r²SCAN gives ZrTiSi (zirconium titanium silicide) in Pma2 (2 + 2 superlattice) a N(E) within ~0.4 eV of E$_F$ of 0.783 states/eV per atom.
vdW-DF2 predicts that Y$_2$Pt$_3$Pd$_3$ intermetallic in Pmmm has a N(E) within ~0.4 eV of E$_F$ of 0.640 states/eV per atom.
HSE12s predicts that Mg8Pt4Pd2ZnAu in P2/m has a N(E) within ~0.4 eV of E$_F$ of 0.297 states/eV per atom.
GGA-PBEsol gives Hf$_3$Rh$_2$PdAl$_3$ intermetallic in P31m a N(E) within ~0.4 eV of E$_F$ of 0.480 states/eV per atom.
HSE predicts that ScZrBi in I4/mmm has a N(E) within ~0.4 eV of E$_F$ of 0.760 states/eV per atom.
GGA-PBEsol gives Ti4C2SnPb in P2/m a N(E) within ~0.4 eV of E$_F$ of 0.614 states/eV per atom, a VRH shear modulus G of 65.26 GPa, an E$_{Hill}$ of 168.1 GPa, a frequency of the highest optical mode at Γ in the computed cell of 636.2 cm-1, a ΔH$_{mix}$ relative to Ti$_2$CSn (R$\bar{3}$m) and Ti$_2$CPb (R$\bar{3}$m) of 3.212 meV/atom and a Poisson's ratio (Voigt–Reuss–Hill average) of 0.288.
r²SCAN gives chromium dioxide in Pa$\bar{3}$ a N(E) within ~0.4 eV of E$_F$ of 0.225 states/eV per atom, a spin polarization near the Fermi level of 100 % and a largest atomic spin magnetic moment of 2.172 μ_B.
DFT-LDA gives a lead dopant on a palladium site ($\mathrm{Pb_{Pd}}$) in δ-Pd$_2$Al$_3$ (8.33% Pb) a N(E) within ~0.4 eV of E$_F$ of 0.208 states/eV per atom.